Simulation summary

We ran r2SCAN+U+rVV10 on AlMoSCl4 (#15) and found that its volume of the conventional unit cell is 617.4 Å³, its number of formula units Z is 4 and its volume per atom is 22.05 Å³.
When cementite-type Pd3Si is calculated with BLYP, the unit cell volume is 252.8 Å³ and the number of formula units Z is 4.
We ran BEEF-vdW on CeIr3 (#166) and found that its unit cell volume (hexagonal axes, 36 atoms) is 659.0 Å³.
When PdPt3Ge2Si2 (#6) is calculated with GGA-PBEsol, the cell volume V (8 atoms) is 123.9 Å³.
We ran MACE-MPA-0 (machine-learned potential) on InGaN2 (#166) and found that its unit cell volume (hexagonal axes) is 135.6 Å³, its number of formula units Z is 3 and its volume per atom is 11.30 Å³.
We ran r²SCAN on Zr2OsPtBi2 (#122) and found that its volume of the conventional unit cell (Z = 4) is 542.4 Å³.
When Be2CoBO3F3 (#8) is calculated with r2SCAN+U+rVV10, the cell volume V (20 atoms) is 173.6 Å³.
When Ba2PdPtS12 (P-1) is calculated with r²SCAN, the unit-cell volume (16 atoms) is 479.8 Å³.
We ran GGA-PBEsol on corundum-type V2O3 (R-3c) and found that its conventional cell volume (hexagonal axes) is 281.1 Å³, its number of formula units Z is 6 and its volume per atom is 9.370 Å³.
We ran r2SCAN+rVV10 on CuC4N2H4Cl2 (#12) and found that its conventional cell volume (26 atoms) is 290.9 Å³ and its volume per atom is 11.19 Å³.
When CoMn (#221) is calculated with RPBE, the cell volume (2 atoms) is 23.85 Å³.
We ran GGA-PBEsol on CrRuPd6 (#123) and found that its unit cell volume (Z = 1) is 114.4 Å³.
We ran r2SCAN+rVV10 on KBa2NPo (#26) and found that its unit-cell volume is 339.7 Å³, its number of formula units Z is 2 and its volume per atom is 33.97 Å³.
When MgLi2SiS2Se2 (#42) is calculated with GGA-PBEsol, the unit cell volume is 689.4 Å³, the number of formula units Z is 4 and the volume per atom is 21.54 Å³.
When InGe (I-4m2) is calculated with MACE-MPA-0 (machine-learned potential), the volume of the conventional unit cell is 93.35 Å³ and the number of formula units Z is 2.
When MgSnO2 (P4mm) is calculated with LDA, the unit cell volume (4 atoms) is 66.86 Å³.
We ran Stillinger-Weber (force field) on CdHg2Zn3S6 (#25) and found that its unit cell volume is 267.1 Å³ and its number of atoms in the cell is 12.
When WTiSe4 (#65) is calculated with LDA, the conventional cell volume (12 atoms) is 257.2 Å³.
We ran PBE+D3(BJ) on Ga4Te3Se (#156) and found that its volume of the conventional unit cell is 228.9 Å³ and its number of atoms in the cell is 8.
We ran PET-OMat-S (machine-learned potential) on La8As2PNS3 (#12) and found that its cell volume V is 837.1 Å³ and its number of formula units Z is 2.
When TiNb3C2P2 (P3m1) is calculated with PET-MAD-S 1.6 (machine-learned potential), the unit-cell volume is 107.0 Å³, the number of atoms in the cell is 8 and the volume per atom is 13.38 Å³.
When ZrHfSiGe (#25) is calculated with PET-MAD-S 1.6 (machine-learned potential), the unit cell volume is 147.2 Å³, the number of formula units Z is 2 and the volume per atom is 18.39 Å³.
We ran PET-OMat-S (machine-learned potential) on RuCoSi4 (#166) and found that its unit-cell volume (hexagonal axes, Z = 3) is 252.8 Å³.
When AgTe2 (#164) is calculated with optB86b-vdW, the unit cell volume is 79.41 Å³ and the number of atoms in the cell is 3.